{"compound": "I3F", "space_group": "Cmc2_1", "method": "r²SCAN+D3(BJ)", "conventional cell volume [Å³]": 582.9, "number of atoms in the cell": 16}